First-principles data

Task: estimate the PET-OMat-S (machine-learned potential) result for tetragonal LaRh$_{2}$NiB [P4/mmm].
Answer: volume of the conventional unit cell (5 atoms) 75.18 Å³ and volume per atom 15.04 Å³

Q: What does r2SCAN meta-GGA give for tetragonal Ti$_{2}$Mo [I4/mmm]?
A: The cell volume (6 atoms) is 98.63 Å³.